Simulation summary

1. trigonal Zn3CdS3Se (space group P3m1, no. 156): Stillinger-Weber (force field) cell volume 174.4 Å³, number of formula units Z 1